{"formula": "monoclinic lanthanum zinc titanate (La₂ZnTiO₆)", "sg": "P2₁/c, No. 14", "case": "negative charge carriers (e⁻)", "xc": "r2SCAN + SOC", "Seebeck coefficient (1e+18 cm⁻³ doping, 300 K) [uV/K]": -705, "Seebeck coefficient (1e+19 cm⁻³ doping, 300 K) [uV/K]": -507, "Seebeck coefficient (1e+20 cm⁻³ doping, 300 K) [uV/K]": -312, "Seebeck coefficient (1e+21 cm⁻³ doping, 300 K) [uV/K]": -141}
{"formula": "hexagonal rubidium molybdenum selenide RbMo₃Se₃", "sg": "P6₃/m, No. 176", "case": "negative charge carriers (e⁻)", "xc": "HSE06 + SOC", "Seebeck coefficient (1e+18 cm⁻³ doping, 300 K) [uV/K]": -1, "Seebeck coefficient (1e+19 cm⁻³ doping, 300 K) [uV/K]": -6, "Seebeck coefficient (1e+21 cm⁻³ doping, 300 K) [uV/K]": -23}
{"formula": "cubic As₃Ga₄Sb", "sg": "P4̄3m, No. 215", "case": "negative charge carriers (e⁻)", "xc": "r2SCAN + SOC", "remark": "The undoped crystal's own electrons and holes change the coefficient by 10 μV/K or more up to 10¹⁸ per cm³ at 900 K, and the second set's often at heavier doping and lower temperature too. Those values hang on the gap, and on giving electrons and holes the same relaxation time. r2SCAN usually makes a gap too narrow. HSE06 gives these bands a gap of 0.69 eV", "Seebeck coefficient (1e+18 cm⁻³ doping, 300 K) [uV/K]": -122, "Seebeck coefficient (1e+19 cm⁻³ doping, 300 K) [uV/K]": -45}
{"formula": "YSc(BO3)2", "sg": "R-3", "case": "electrons", "xc": "HSE06 + SOC", "Seebeck coefficient (1e+18 cm⁻³ doping, 300 K) [uV/K]": -641, "Seebeck coefficient (1e+19 cm⁻³ doping, 300 K) [uV/K]": -443, "Seebeck coefficient (1e+20 cm⁻³ doping, 300 K) [uV/K]": -250, "Seebeck coefficient (1e+21 cm⁻³ doping, 300 K) [uV/K]": -92}
{"formula": "orthorhombic Ca-Mg-Sn compound CaMgSn", "sg": "Pnma, No. 62", "case": "holes", "xc": "HSE06 + SOC", "Seebeck coefficient (1e+18 cm⁻³ doping, 300 K) [uV/K]": -33, "Seebeck coefficient (1e+19 cm⁻³ doping, 300 K) [uV/K]": -26, "Seebeck coefficient (1e+20 cm⁻³ doping, 300 K) [uV/K]": 39, "Seebeck coefficient (1e+21 cm⁻³ doping, 300 K) [uV/K]": 22}
{"formula": "chalcopyrite cadmium tin phosphide", "sg": "I4̄2d, No. 122", "case": "holes", "xc": "r2SCAN + SOC", "remark": "The undoped crystal's own electrons and holes change the coefficient by 10 μV/K or more up to 10¹⁸ per cm³ at 900 K, and the second set's often at heavier doping and lower temperature too. Those values hang on the gap, and on giving electrons and holes the same relaxation time. r2SCAN usually makes a gap too narrow. HSE06 gives these bands a gap of 1.24 eV", "Seebeck coefficient (1e+18 cm⁻³ doping, 300 K) [uV/K]": 440, "Seebeck coefficient (1e+19 cm⁻³ doping, 300 K) [uV/K]": 264, "Seebeck coefficient (1e+20 cm⁻³ doping, 300 K) [uV/K]": 135, "Seebeck coefficient (1e+21 cm⁻³ doping, 300 K) [uV/K]": 48}
{"formula": "orthorhombic AlNOZn", "sg": "Pca2₁, No. 29", "case": "holes", "xc": "r2SCAN + SOC", "Seebeck coefficient (1e+18 cm⁻³ doping, 300 K) [uV/K]": 588, "Seebeck coefficient (1e+19 cm⁻³ doping, 300 K) [uV/K]": 390, "Seebeck coefficient (1e+20 cm⁻³ doping, 300 K) [uV/K]": 204, "Seebeck coefficient (1e+21 cm⁻³ doping, 300 K) [uV/K]": 85}
{"formula": "monoclinic potassium lithium vanadium oxide K₂LiVO₄", "sg": "C2/m, No. 12", "case": "negative charge carriers (e⁻)", "xc": "r2SCAN + SOC", "remark": "The electrons are so heavy that they may hop rather than move in bands, which the calculation assumes", "Seebeck coefficient (1e+18 cm⁻³ doping, 300 K) [uV/K]": -767, "Seebeck coefficient (1e+19 cm⁻³ doping, 300 K) [uV/K]": -568, "Seebeck coefficient (1e+20 cm⁻³ doping, 300 K) [uV/K]": -370, "Seebeck coefficient (1e+21 cm⁻³ doping, 300 K) [uV/K]": -175}
{"formula": "monoclinic Se₄SnTe", "sg": "C2/m, No. 12", "case": "negative charge carriers (e⁻)", "xc": "HSE06 + SOC", "Seebeck coefficient (1e+18 cm⁻³ doping, 300 K) [uV/K]": -445, "Seebeck coefficient (1e+19 cm⁻³ doping, 300 K) [uV/K]": -254, "Seebeck coefficient (1e+20 cm⁻³ doping, 300 K) [uV/K]": -109, "Seebeck coefficient (1e+21 cm⁻³ doping, 300 K) [uV/K]": -28}
{"formula": "rhombohedral AsCa₂I", "sg": "R3̄m, No. 166", "case": "negative charge carriers (e⁻)", "xc": "HSE06 + SOC", "Seebeck coefficient (1e+18 cm⁻³ doping, 300 K) [uV/K]": -497, "Seebeck coefficient (1e+19 cm⁻³ doping, 300 K) [uV/K]": -301, "Seebeck coefficient (1e+20 cm⁻³ doping, 300 K) [uV/K]": -126, "Seebeck coefficient (1e+21 cm⁻³ doping, 300 K) [uV/K]": -33}
{"formula": "trigonal magnesium zinc tin fluoride MgZnSnF₆", "sg": "P312, No. 149", "case": "negative charge carriers (e⁻)", "xc": "HSE06 + SOC", "Seebeck coefficient (1e+18 cm⁻³ doping, 300 K) [uV/K]": -434, "Seebeck coefficient (1e+19 cm⁻³ doping, 300 K) [uV/K]": -240, "Seebeck coefficient (1e+20 cm⁻³ doping, 300 K) [uV/K]": -84, "Seebeck coefficient (1e+21 cm⁻³ doping, 300 K) [uV/K]": -53}
{"formula": "orthorhombic lanthanum nickel oxide La₄NiO₈", "sg": "Cmmm, No. 65", "case": "holes", "xc": "HSE06 + SOC", "Seebeck coefficient (1e+18 cm⁻³ doping, 300 K) [uV/K]": 715, "Seebeck coefficient (1e+19 cm⁻³ doping, 300 K) [uV/K]": 517, "Seebeck coefficient (1e+20 cm⁻³ doping, 300 K) [uV/K]": 320, "Seebeck coefficient (1e+21 cm⁻³ doping, 300 K) [uV/K]": 134}
{"formula": "orthorhombic aluminium tantalate (AlTaO₄)", "sg": "Pbcn, No. 60", "case": "holes", "xc": "r2SCAN + SOC", "Seebeck coefficient (1e+18 cm⁻³ doping, 300 K) [uV/K]": 658, "Seebeck coefficient (1e+19 cm⁻³ doping, 300 K) [uV/K]": 460, "Seebeck coefficient (1e+20 cm⁻³ doping, 300 K) [uV/K]": 268, "Seebeck coefficient (1e+21 cm⁻³ doping, 300 K) [uV/K]": 109}
{"formula": "orthorhombic iodine oxide trifluoride (IOF₃)", "sg": "P2₁2₁2₁, No. 19", "case": "negative charge carriers (e⁻)", "xc": "r2SCAN + SOC", "Seebeck coefficient (1e+18 cm⁻³ doping, 300 K) [uV/K]": -476, "Seebeck coefficient (1e+19 cm⁻³ doping, 300 K) [uV/K]": -281, "Seebeck coefficient (1e+20 cm⁻³ doping, 300 K) [uV/K]": -113}
{"formula": "monoclinic Bi₆HfO₁₆P₂", "sg": "C2, No. 5", "case": "negative charge carriers (e⁻)", "xc": "r2SCAN + SOC", "Seebeck coefficient (1e+18 cm⁻³ doping, 300 K) [uV/K]": -522, "Seebeck coefficient (1e+19 cm⁻³ doping, 300 K) [uV/K]": -325, "Seebeck coefficient (1e+20 cm⁻³ doping, 300 K) [uV/K]": -140, "Seebeck coefficient (1e+21 cm⁻³ doping, 300 K) [uV/K]": -18}
{"formula": "monoclinic CdCu₂Se₃SiTe", "sg": "Cm, No. 8", "case": "negative charge carriers (e⁻)", "xc": "HSE06 + SOC", "Seebeck coefficient (1e+18 cm⁻³ doping, 300 K) [uV/K]": -242, "Seebeck coefficient (1e+19 cm⁻³ doping, 300 K) [uV/K]": -91, "Seebeck coefficient (1e+20 cm⁻³ doping, 300 K) [uV/K]": -42}